[r²SCAN] Ca(N₃)₂ [Fddd, #70]: energy of formation = -0.2 eV/atom; vs experimental value: formation enthalpy = 14.6 kJ/mol
[r²SCAN] Ca₂MgGaN₃ [Cm, #8]: energy of formation = -0.9 eV/atom
[SevenNet-0 (machine-learned potential)] ZrRuNiSi₂ [I4̄m2, #119]: energy of formation = -0.8 eV/atom
[r²SCAN] BeVO₂(AsO₄) [P1, #1]: energy of formation = -2.1 eV/atom
[r²SCAN+rVV10] Ge₂P₂S₆ [P1̄, #2]: energy of formation = -0.3 eV/atom
[r²SCAN] AgGa [Pnma, #62]: energy of formation = 0.0 eV/atom
[r²SCAN] Ta3Sb2 [R-3m]: energy of formation = -0.1 eV/atom
[r²SCAN] Cs₂Cd₂Br₃Cl₃ [R3̄m, #166], (2+2) SL: energy of formation = -1.7 eV/atom